Computed values

compound  space group  functional  result
cubic tantalum germanide (TaGe)  F-43m  PBEsol  cell volume 194.3 Å³; number of formula units Z 4
trigonal indium gallium arsenide (In2GaAs3)  P3m1  MACE-MPA-0 (machine-learned potential)  cell volume (6 atoms) 167.0 Å³
trigonal AgSbSe2  P3m1  r²SCAN  cell volume (4 atoms) 120.7 Å³; volume per atom 30.18 Å³
tetragonal Mn-Au-In compound MnAu6In2  P42/mnm  r²SCAN  cell volume 326.2 Å³; number of atoms in the cell 18